DFT results

## Ag3Au7Sn2 [P2/m]
HSE06 hybrid DFT results
computed E_gap: 0.0 eV

## a-Zr0.31Ti0.28Al0.23Lu0.18O1.8
r2SCAN+rVV10 results
remark: a learned potential made the glass
material density: 5.265 g cm⁻³
elastic modulus (E): 125.909 GPa
average cation CN: 5.724
average bond length: 2.039 Å
energy of formation ΔE_f: -3.481 eV per atom

## InGeTe3 [P-31m], T = 600 K
r2SCAN+rVV10 results
lattice thermal conductivity along the a axis: 1.1 W m⁻¹ K⁻¹
lattice thermal conductivity along the b axis: 1.1 W m⁻¹ K⁻¹
phonon thermal conductivity parallel to c: 0.40 W m⁻¹ K⁻¹

## Ag2CuInS4 [I-4]
r2SCAN meta-GGA results
mean phonon frequency ⟨ω⟩ for Ag atoms: 83 cm-1
mean phonon frequency ⟨ω⟩ for Cu atoms: 143 cm-1
mean phonon frequency ⟨ω⟩ for In atoms: 116 cm-1
mean phonon frequency ⟨ω⟩ for S atoms: 242 cm-1

## PrOs4Sb12 [Im-3]
r2SCAN meta-GGA results
Os–Sb nearest-neighbor distance: 2.64 Å
Pr–Sb nearest-neighbor distance: 3.51 Å

## KSc(SeO3)2 [Pnma]
r2SCAN shifted to the HSE06 gap results
direct-transition absorption onset at α = 1 × 10⁴ cm⁻¹: 5.71 eV
computed onset energy in excess of the band gap E_g: 0.33 eV
direct-transition absorption onset at α = 10 × 10⁴ cm⁻¹: 5.84 eV
direct-transition absorption coefficient α(589 nm): 0.00 per μm
limiting efficiency of a 0.5-micrometre-thick solar cell based on the direct absorption spectrum: 0.0 %

## Na2Cu2Si4O11 [P-1]
r2SCAN+U results
V_zz(Na): -1.22 ×10²¹ V/m²
EFG asymmetry (Na): 0.93
Na quadrupolar coupling constant C_Q (absolute value): 3.06 MHz
maximum sodium nuclear quadrupole resonance (NQR) frequency: 1.74 MHz
V_zz(Cu): -15.2 ×10²¹ V/m²
EFG asymmetry (Cu): 0.24

## LaYIn2 [Fm-3m]
r2SCAN meta-GGA results
450 nm reflectance: 66 %
550 nm reflectance: 60 %
633 nm reflectance: 62 %
650 nm reflectance: 62 %

## NiGaS2 [P-4m2]
r2SCAN meta-GGA results
bulk-to-shear modulus ratio: 2.37
v_l: 5.60 km/s
transverse speed of sound: 2.91 km/s
mean sound speed: 3.25 km/s
T_Debye: 370 K
glass limit of κ_lat: 0.93 W m⁻¹ K⁻¹

## YRhTe [F-43m]
r2SCAN meta-GGA results
DOS effective mass m_d* of the conduction band: 0.20 m_0
electron effective density of states (Nc) at 300 K: 2.2e+18 per cm³
splitting between the lowest and second-lowest conduction bands: 0.53 eV
hole effective mass m_h*: 0.23 m_0
density of states effective mass of holes: 0.74 m_0
300 K effective density of valence-band states N_V: 1.6e+19 per cm³

## Cu5P [Cmmm]
r2SCAN meta-GGA results
width of the hyperbolic region: 0.00 eV
average imaginary part of the interband relative permittivity (800–2500 nm): 25

## Sm2Ti2O5S2 [I4/mmm], samarium vacancy
r2SCAN with HSE06 band edges results
remark: further charges may be stable; 4f levels left out
(+1/-3) defect level above the top of the valence band: 0.85 eV
(+1/-3) defect level below the bottom of the conduction band: 1.13 eV

## PbMo6S8 [R-3]
r2SCAN meta-GGA results
V_zz(Pb): -27.0 ×10²¹ V/m²
EFG asymmetry (Pb): 0.00
V_zz(Mo): -2.62 ×10²¹ V/m²
EFG asymmetry (Mo): 0.83
Mo quadrupolar coupling constant C_Q (absolute value): 1.40 MHz
maximum molybdenum nuclear quadrupole resonance (NQR) frequency: 0.379 MHz

## Ag5AuGa2 [Immm]
r2SCAN meta-GGA results
Ag–Ga nearest-neighbor distance: 2.65 Å
Au–Ga nearest-neighbor distance: 2.87 Å

## HfZrO4 [Pc], yttrium–yttrium defect pair (Y_Hf–Y_Hf), ordered alloy phase
HSE06 hybrid DFT results
remark: the host may rearrange around Y_Hf–Y_Hf(+2); shallow levels aren't counted
highest thermodynamically stable charge state: 2 e

## YbNi2Ge [P6_3/mmc]
r2SCAN meta-GGA results
small-sphere absorption in water over the 400–700 nm range: 28 μm²/μm³
small-sphere absorption in water over the 700–1350 nm range: 6.1 μm²/μm³

## SrAs3 [C2/m], (001)-oriented surface, Sr termination above As
r2SCAN+rVV10 results
out-of-plane displacement of outer strontium atoms (positive away from the slab centre): -0.32 Å

## Th3Te [P4/nmm]
r2SCAN meta-GGA results
bulk modulus K: 61 GPa

## LaCo2Ru [R-3m]
r2SCAN meta-GGA results
bulk modulus K: 108 GPa

## B3 ZnO, oxygen vacancy
HSE06 hybrid DFT results
remark: further charges may be stable
(+2/0) defect level above the top of the valence band: 1.50 eV
(+2/0) defect level below the bottom of the conduction band: 0.91 eV

## Ce2Ni2In [P4/mbm]
r2SCAN meta-GGA results
shear modulus: 33.2 GPa
elastic modulus (E): 88.6 GPa
Poisson ratio (ν): 0.34
D_calc: 8.38 g cm⁻³
B: 90.4 GPa
universal anisotropy: 0.46

## Au7P10I [P-31m]
r2SCAN meta-GGA results
DOS effective mass m_d* of the conduction band: 0.53 m_0
electron effective density of states (Nc) at 300 K: 9.7e+18 per cm³
splitting between the lowest and second-lowest conduction bands: 1.13 eV
hole effective mass m_h*: 0.67 m_0
density of states effective mass of holes: 3.3 m_0
300 K effective density of valence-band states N_V: 1.5e+20 per cm³

## Tl2CuNbS4 [Fddd]
r2SCAN+rVV10 results
energy separation ΔE to the next valence band: 0.00 eV

## BaErCuS3 [Cmcm]
r2SCAN meta-GGA results
enthalpy of formation: -2.0 eV per atom

## C6H2N2S2 [P-1]
r2SCAN+rVV10 shifted to the HSE06 gap results
n (λ = 589 nm, E at 40° to c): 1.59
index of refraction at 589 nm along a principal axis tilted 42° from a: 2.26
index of refraction at 589 nm along a principal axis tilted 38° from b: 2.48

## Nb5VMn4 [P4/mmm]
r2SCAN meta-GGA results
plasma frequency: 4.02 eV
Fermi velocity v_F (rms): 4.36 ×10⁵ m/s
ρλ: 14.5 ×10⁻¹⁶ Ω m²
smallest principal plasma frequency: 3.14 eV
maximum plasma energy ħω_p: 4.40 eV
product of resistivity and electron mean free path along the most favourable axis: 12.1 ×10⁻¹⁶ Ω m²

## Y2WO6 [P2_12_12_1]
r2SCAN meta-GGA results
mean net atomic charge of Y from Bader analysis: 2.29 e
mean net atomic charge of W from Bader analysis: 3.13 e
mean net atomic charge of O from Bader analysis: -1.28 e

## GaAl2N2P [P3m1], (11-20) surface, 10.0 Å film
r2SCAN+D3(BJ) results
computed minimum direct band gap: 0.629 eV

## Co2MnGe [P4/mmm]
r2SCAN meta-GGA results
net magnetic moment μ: 1.2 μ_B/atom
experiment: Co2MnGe (Fm-3m): saturation moment per atom 1.28 μB

## ZrSnSSe3, isolated sheet, uniaxially strained in-plane by +1%, normal to a shortest lattice vector
MACE-MPA-0 (machine-learned potential) results
strain energy: 0.589 meV/atom
in-plane uniaxial stress (+ tensile, − compressive): 0.440 N/m

## RuMo2Se4 [P-1], hydrogen in an interstitial position, under the most favorable growth conditions for the defect
r2SCAN with HSE06 band edges results
formation energy ΔE_f with the Fermi level at the center of the bandgap: 1.52 eV

## lead selenide (100)/InGaSb2 (100) [zincblende (110)] junction
r2SCAN+rVV10 results
work of separation: 0.51 J/m2
minimum interfacial distance: 2.78 Å